Calculated properties

Within r²SCAN, Ru2NbIn (Fm-3m, No. 225) is found to have a unit-cell volume of 254.9 Å³ and a number of formula units Z of 4. Within r²SCAN, LiCu2F6 (C2) is found to have a unit-cell volume of 181.8 Å³ and a number of formula units Z of 2. Within HSE12, Pt8Cu (I4/mmm, No. 139) is found to have a unit-cell volume of 265.5 Å³, a number of atoms in the cell of 18 and a volume per atom of 14.75 Å³. Within WC, TiFeNi2 (I4/mmm, No. 139) is found to have a unit-cell volume of 91.89 Å³ and a number of formula units Z of 2. In (Im-3m, No. 229) was studied in GGA-PBEsol, where its unit-cell volume (2 atoms) equals 51.51 Å³. BeTa4Se4S4 (F-43m) was studied in r²SCAN+rVV10, where its unit-cell volume equals 994.8 Å³ and its number of atoms in the cell equals 52. SnGeO4 (I4_1/a, No. 88) was studied in GGA-PBE, where its unit-cell volume equals 259.6 Å³, its number of formula units Z equals 4 and its volume per atom equals 10.82 Å³. C14H15FN4O4 (P-1, No. 2) was studied in r²SCAN+rVV10, where its unit-cell volume (Z = 2) equals 667.3 Å³ and its volume per atom equals 8.780 Å³. Within GGA-PBEsol, Ga3InAs4 (P3m1, No. 156) is found to have a unit-cell volume of 192.5 Å³, a number of formula units Z of 1 and a volume per atom of 24.06 Å³. Within r²SCAN+rVV10, Zn2GaSe3Br (P1, No. 1) is found to have a unit-cell volume of 681.5 Å³ and a number of atoms in the cell of 28. Within PET-OMat-S (machine-learned potential), BaIrRhB2 (I-4m2, No. 119) is found to have a unit-cell volume of 180.8 Å³ and a number of formula units Z of 2. SnGe4Si7 (P3m1, No. 156) was studied in vdW-DF3-opt1, where its unit-cell volume equals 265.4 Å³ and its number of atoms in the cell equals 12. Ca4O3F2 (C2/m, No. 12) was studied in r²SCAN, where its unit-cell volume equals 274.7 Å³ and its number of formula units Z equals 2. Within r²SCAN+rVV10, Rb2InGaBr6 (Fm-3m) is found to have a unit-cell volume of 1360 Å³, a number of formula units Z of 4 and a volume per atom of 33.99 Å³. Within r²SCAN, gamma TiAl is found to have a unit-cell volume of 32.12 Å³, a number of formula units Z of 1 and a volume per atom of 16.06 Å³. Ca4SbAsBr2 (P2/m) was studied in r²SCAN+rVV10, where its unit-cell volume equals 236.9 Å³ and its number of formula units Z equals 1. KI2 (C2/m, No. 12) was studied in GGA-PBEsol, where its unit-cell volume (12 atoms) equals 604.6 Å³. Within r²SCAN, BeAl2Si34C36 (Cm, No. 8) is found to have a unit-cell volume of 1508 Å³, a number of formula units Z of 2 and a volume per atom of 10.33 Å³. Within GFN1-xTB (tight binding), ordered MoS1.5Se0.5 (P3m1, No. 156) (remark: doubtful: it relaxed to a cell whose proportions differ from the given one's by over 8%) is found to have a unit-cell volume of 110.7 Å³ and a number of atoms in the cell of 6. YNb (Pm-3m) was studied in PET-OMat-S (machine-learned potential), where its unit-cell volume (Z = 1) equals 47.98 Å³ and its volume per atom equals 23.99 Å³. Within r²SCAN, PtNi2Si3 (P4/mmm, No. 123) is found to have a unit-cell volume of 72.36 Å³ and a number of atoms in the cell of 6. Within MACE-MPA-0 (machine-learned potential), Hf2V2N3 (Imm2) is found to have a unit-cell volume of 162.8 Å³ and a number of formula units Z of 2. Within r²SCAN, elpasolite Cs2KVF6 is found to have a unit-cell volume of 737.8 Å³ and a number of formula units Z of 4. Within r²SCANh, MgAl2S4 (Pc, No. 7) is found to have a unit-cell volume (14 atoms) of 311.4 Å³.